r2SCAN+rVV10 run on RhBi2 in P-1, No. 2 finished: magnetic moment = 0.00 μB/formula unit
r2SCAN+rVV10 run on Zn2Be4SeS5 in P1, No. 1 finished: magnetic moment = 0.00 μB/formula unit
HSE06 run on Cu3TaTe2Se2 in Cmm2, No. 35 finished: magnetic moment = 0.00 μB/formula unit
r2SCAN+U run on Mg3NiO4 in P4/m, No. 83 finished: magnetic moment = 0.00 μB/formula unit
revTPSS run on V8Si8As7Te in P4mm, No. 99 finished: magnetic moment = 0.00 μB/formula unit
optB86b-vdW run on RaGa2Cl8 in I-4, No. 82 finished: magnetic moment = 0.00 μB/formula unit
r²SCAN run on ZnWSiN4 in P4122, No. 91 finished: magnetic moment = 0.00 μB/formula unit
r2SCAN+rVV10 run on AuPH2 in P3121, No. 152 finished: magnetic moment = 0.00 μB/formula unit